DFT results

V8O (P4_2/mnm), temperature: 300, mass of: O, mass: 157.0
functional: Boltzmann equation in r2SCAN, with O's mass set to 157
r²SCAN BTE mode-averaged phonon linewidth normalized by frequency at room temperature with mass substitution on one element: 0.38 %
relative coherence contribution to the lattice thermal conductivity at room temperature (BTE, r2SCAN, one element's mass changed): 1.25 %
four-phonon contribution to the total scattering rate of heat-carrying phonons at room temperature with one element's mass modified (BTE, r2SCAN): 4.8 %
Λ50 at room temperature (phonon BTE, r2SCAN, mass of one element changed): 35.8 nm